First-principles data

Crystal  Symmetry  Theory  Shear elastic modulus [GPa]  Young's modulus [GPa]
Bi2CdMnO6  R3  r2SCAN+U  26  71
InSiTe  R-3m  r2SCAN+rVV10  21  51